PBEsol, from the optical spectrum gives Li2PdSn2 (P-3m1) (wavelength: 633, thickness: 10) a Drude plasma energy ħω_p of 5.19 eV.
r²SCAN, from the optical spectrum gives K4Cd6As5 (I4/mmm) (wavelength: 1550, thickness: 10) a Drude plasma energy ħω_p of 2.45 eV.
r²SCAN, from the optical spectrum gives Y3AsS2 (I4/mmm, no. 139) a Drude plasma energy ħω_p of 5.20 eV.
r²SCAN+rVV10, from the optical spectrum predicts that LiAg4SbO4 (P2/c, no. 13) has a Drude plasma energy ħω_p of 2.96 eV.
PBEsol, from the optical spectrum gives LiSrPo3 (Cmcm, no. 63) (wavelength: 633, thickness: 10) a Drude plasma energy ħω_p of 5.77 eV.
r²SCAN, from the optical spectrum predicts that intermetallic PdPtGa4 (P4/mmm, no. 123) has a Drude plasma energy ħω_p of 8.35 eV.
r²SCAN, from the optical spectrum gives intermetallic SrPd2 (P63/mmc, no. 194) a Drude plasma energy ħω_p of 2.41 eV.
r²SCAN+rVV10, from the optical spectrum predicts that NbSeS (P63mc, no. 186) has a Drude plasma energy ħω_p of 1.66 eV.